Computed values

Compound  Space group  System  Theory  Longest Mn–X distance (X = first-shell neighbor) [Å]  ΔV/V [%]
C4MnNS5  C2/c  at 2 gigapascals  rVV10  1.840  -12.38
Mn3B4  Immm  at 4 GPa  r²SCAN  2.351  -1.655